Computed values

crystal, symmetry, theory, remark, result
Al3Y3La3LiTe2Se12, "P3, #143", r2SCAN+rVV10, -, magnetic moment 0.00 μB/formula unit
GeIrO3, P-1, r2SCAN meta-GGA, -, total magnetic moment 0.00 μB/formula unit
Am2YO6, "Immm, #71", r2SCAN meta-GGA, -, total spin moment 9.0 μB per formula unit
Sn2CuO2Cl2, C2/m, rVV10, another spin order may be lower, magnetic moment 0.90 μB/formula unit
Nb16La7N32, "Cm, #8", r2SCAN meta-GGA, -, total spin moment 0.00 μB/formula unit
GaFe, "Cmcm, #63", vdW-DF-C09, not the ground state, magnetic moment per formula unit 1.94 μB
AlB2-type VB2, P6/mmm, revPBE, -, magnetic moment 0.00 μB/formula unit
In2Hf7N8, R-3m, r2SCAN meta-GGA, -, total spin moment 0.00 μB/formula unit
SnGaNiSiO6, "R3, #146", HSE06 hybrid DFT, "doubtful: the run may have ended in a false, metastable or unconverged electronic or spin state; another spin order may be lower", net magnetic moment 1.43 μB/formula unit
CoFe7, "Cmmm, #65", DFT-LDA, -, net magnetic moment 17.73 μB/formula unit
CoRuHf4, "P4/mmm, #123", DFT (PBEsol), -, net moment per formula unit 0.21 μB
SnTi2HfO7, "Cm, #8", r2SCAN meta-GGA, -, magnetic moment 0.00 μB per formula unit